First-principles data

r2SCAN predicts that La3CoInS7 (space group P63) (300 K) has a median free path (heat carriers) of 30 nm, a median speed (heat carriers) of 2.2 km/s and a median lifetime (heat carriers) of 12 ps.

r2SCAN+U+rVV10 predicts that NiAu2F8 (space group C2) has a sizes of spin moments (with spin-orbit coupling, Ni) of 1.74 μB.

r2SCAN gives a (001)-oriented surface of Ba2BiCu2S5 (space group C2/m) (terminated by half a plane of Bi, with S beneath) a surface energy of 0.41 J/m2.

HSE06 predicts that K2AuU2Se6 (space group C2/m) has a calculated band gap of 0.84 eV.

r2SCAN+U+rVV10 gives Rb2AgCrCl6 (space group P-3m1) a distance to the next valence band of its spin of 0.00 eV.

r2SCAN predicts that Sr2ZnZrS5 (space group Cmc21) has an elastic constant (C44) of 27.7 GPa, an elastic constant (C55) of 35.7 GPa and an elastic constant (C66) of 34.8 GPa.

PET-OMAD-S (machine-learned potential) predicts that W3As4 (space group I4/mmm) has a volume of 15.7 Å³/atom.

PBEsol predicts that NiTa3S6 (space group P6322) has a current weighted mean free path at 300 K of 3.2 nm and a size of the currents spin polarisation of 0.0 %.

r2SCAN+rVV10 gives PtSn2Bi2Se2 (space group C2/m) a shear modulus of 14.6 GPa, a Young's modulus of 38.5 GPa, a Poisson ratio of 0.32, a density of 8.85 g/cm³, a hydrostatic bulk modulus of 33.8 GPa and a universal anisotropy index of 2.3.

r2SCAN+rVV10 predicts that Rb5PTe (space group P4/mmm) has a formation energy of -0.69 eV/atom.

PBEsol predicts that nickel trialuminide (NiAl3) (space group C2/m) (under uniaxial strain of +1% in the [100] direction) has a lowest optical phonon at the zone centre (negative if imaginary) of 89.53 cm⁻¹.

r2SCAN predicts that La3TlC (space group Pm-3m) (remark: metallic, and in good metals electrons carry most of the heat) has a bulk over shear modulus of 1.51, a longitudinal sound speed of 3.91 km/s, a transverse sound speed of 2.32 km/s, a mean sound speed of 2.57 km/s, a Debye temperature of 249 K and a minimum lattice thermal conductivity of 0.51 W/(m K).